Computed values

formula	symmetry	case	method	result	lab value
Ti2TaAl3	Cmmm, orthorhombic	-	r2SCAN	ΔE_hull 19 meV/atom; E_coh 5.08 eV atom⁻¹; electronic density of states at the Fermi level N(E_F) 0.59 per eV per atom; Sommerfeld constant without mass enhancement 8.34 mJ/(mol K²); mass per unit volume 6.13 g cm⁻³; formation energy per atom including spin-orbit coupling -0.395 eV atom⁻¹	-
MnCuSb	F-43m, cubic	-	r2SCAN	constant-volume heat capacity at 50 K 26.7 J/(mol K); constant-volume heat capacity at 100 K 53.7 J/(mol K); constant-volume heat capacity at 200 K 68.4 J/(mol K); constant-volume heat capacity at 298 K 71.7 J/(mol K); constant-volume heat capacity at 600 K 74.1 J/(mol K); constant-volume heat capacity at 1000 K 74.7 J/(mol K)	-
ZrIr3	P6_3/mmc, hexagonal	-	r2SCAN	ΔE_hull 58 meV/atom; E_coh 7.51 eV atom⁻¹; electronic density of states at the Fermi level N(E_F) 0.63 per eV per atom; Sommerfeld constant without mass enhancement 5.88 mJ/(mol K²); mass per unit volume 17.79 g cm⁻³; formation energy per atom including spin-orbit coupling -0.734 eV atom⁻¹	-
Th2Zn17-type Pr2Fe17	-	-	r2SCAN	ΔE_hull 69 meV/atom; electronic density of states at the Fermi level N(E_F) 0.68 per eV per atom; Sommerfeld constant without mass enhancement 30.4 mJ/(mol K²); mass per unit volume 7.54 g cm⁻³; net magnetic moment excluding 4f moments 43.74 μB per formula unit	density 7.71 g/cm³ (Th2Zn17 type, X-ray density)
matlockite-type SrBrF	-	-	r2SCAN	vibrational entropy S_vib at T = 50 K 13.2 J/(mol K); vibrational entropy S_vib at T = 100 K 39.6 J/(mol K); vibrational entropy S_vib at T = 200 K 80.4 J/(mol K); vibrational entropy S_vib at T = 298 K 107.7 J/(mol K); vibrational entropy S_vib at T = 600 K 158.4 J/(mol K); vibrational entropy S_vib at T = 1000 K 196.2 J/(mol K)	-
YAuSi	P-6m2, hexagonal	-	r2SCAN	ΔE_hull 8 meV/atom; E_coh 4.98 eV atom⁻¹; electronic density of states at the Fermi level N(E_F) 0.49 per eV per atom; Sommerfeld constant without mass enhancement 3.42 mJ/(mol K²); mass per unit volume 8.36 g cm⁻³; formation energy per atom including spin-orbit coupling -0.947 eV atom⁻¹	-
ZnInCrS4	Imma, orthorhombic	-	r2SCAN	constant-volume heat capacity at 50 K 32.9 J/(mol K); constant-volume heat capacity at 100 K 84.7 J/(mol K); constant-volume heat capacity at 200 K 139.3 J/(mol K); constant-volume heat capacity at 298 K 156.8 J/(mol K); constant-volume heat capacity at 600 K 170.1 J/(mol K); constant-volume heat capacity at 1000 K 172.9 J/(mol K)	-
Ti4O5	I4/m, tetragonal	+3% uniaxial strain parallel to [001]	PBEsol+DMFT	electronic specific heat coefficient 13.392 mJ/(mol K²)	-